rSCAN run on TaNb₃N₄ (space group No. 5) finished: conventional cell volume = 175.8 Å³, number of formula units Z = 2, volume per atom = 10.98 Å³
r2SCAN run on NaTlRhF6 (space group P42nm) finished: unit cell volume (18 atoms) = 278.5 Å³
PBE+U run on LiMg₆MnO₈ (space group No. 123) finished: volume of the conventional unit cell (Z = 1) = 152.8 Å³
r²SCAN+U run on double perovskite Lu₂NiMnO₆ finished: cell volume (Z = 2) = 210.6 Å³
PBEsol run on HCdOF (space group No. 31) finished: volume of the unit cell = 91.00 Å³, number of formula units Z = 2
TPSS run on HfCo₂Si₂ (space group No. 139) finished: volume of the unit cell (10 atoms) = 130.5 Å³, volume per atom = 13.05 Å³
r²SCAN+rVV10 run on AgCrP₂Se₆ (space group No. 5) finished: volume of the unit cell = 465.8 Å³, number of formula units Z = 2, volume per atom = 23.29 Å³
r²SCAN+rVV10 run on SnZnS₂ (space group No. 160) finished: cell volume V (hexagonal axes) = 291.7 Å³, number of formula units Z = 3
PBEsol run on HfW₂GeO₈ (space group No. 123) finished: unit cell volume (12 atoms) = 121.1 Å³
LDA run on TaMo2SnSe8 (space group P-6m2) finished: cell volume (12 atoms) = 250.0 Å³
r2SCAN run on spinel MgMn₂O₄ (space group No. 141) finished: conventional cell volume (Z = 4) = 303.8 Å³
HSE06 run on Er₂GeO₅ (space group No. 15) finished: conventional cell volume (96 atoms) = 1396 Å³, volume per atom = 14.54 Å³
r2SCAN run on BeZnSn₂As₄ (space group No. 82) finished: conventional cell volume = 379.8 Å³, number of formula units Z = 2, volume per atom = 23.74 Å³
PBE run on AgCuAu₂ (space group No. 123) finished: unit cell volume (Z = 1) = 65.63 Å³
PET-OMat-S (machine-learned potential) run on Ir₇Sb (space group No. 225) finished: volume of the unit cell = 484.4 Å³, number of formula units Z = 4
PET-MAD-S 1.6 (machine-learned potential) run on Ba₄Sr₄Si₃Ge (space group No. 215) finished: cell volume = 475.9 Å³, number of formula units Z = 1
HSE06 run on TiAu₂ (space group No. 139) finished: unit cell volume (6 atoms) = 102.7 Å³
PBE+U run on BaMn₃O₇ (space group No. 59) finished: unit cell volume (22 atoms) = 336.4 Å³, volume per atom = 15.29 Å³
PBE run on HoCo8NiSi2 (space group I41/amd) finished: unit-cell volume = 580.8 Å³, number of formula units Z = 4
GAM run on NbTiGe₂ (space group No. 10) finished: cell volume V = 63.79 Å³, number of formula units Z = 1
r²SCAN+rVV10 run on Mg₃Al₂O₆ (space group No. 160) finished: volume of the conventional unit cell (hexagonal axes) = 342.5 Å³, number of atoms in the cell = 33
r²SCAN+U run on FeAlN₂F₆ (space group No. 46) finished: unit cell volume (40 atoms) = 508.0 Å³
PBE run on fcc Mo finished: volume of the unit cell = 64.01 Å³, number of atoms in the cell = 4, volume per atom = 16.00 Å³
r²SCANh run on K₈Ba₃HgIr₄O₁₆ (space group No. 5) finished: cell volume V = 1173 Å³, number of atoms in the cell = 64, volume per atom = 18.33 Å³